Calculated properties

Within DFT-PBE, Ca1 Cr1 La1 O4 in Aem2 is found to have a unit cell volume of 361.5 Å³, a number of atoms in the cell of 28 and a volume per atom of 12.91 Å³.

Within EAM (force field), Al12 Cu1 Pt3 in Im-3m is found to have a unit cell volume of 489.5 Å³ and a number of atoms in the cell of 32.

Within DFT (r2SCAN), Gd2SiO5 in C2/c is found to have a unit cell volume (64 atoms) of 889.0 Å³.

Within hybrid DFT (HSE06), Au1 Nb1 V1 in Cmmm is found to have a unit cell volume of 191.8 Å³, a number of atoms in the cell of 12 and a volume per atom of 15.99 Å³.

Within DFT (LDA), rock-salt LuSe in Fm-3m is found to have a unit cell volume (8 atoms) of 166.4 Å³.

Within PET-OMAD-S (machine-learned potential), ordered Cs₀.₇₅Rb₀.₂₅PbBr₃ in Im-3m is found to have a unit cell volume of 1618 Å³ and a number of atoms in the cell of 40.

Within hybrid DFT (HSE06), K2Pb2S3 in C2/m is found to have a unit cell volume of 467.6 Å³ and a number of atoms in the cell of 14.

Al1 As1 In2 Sb2 in P3m1 was studied in DFT-PBE, where its unit cell volume (6 atoms) equals 192.0 Å³.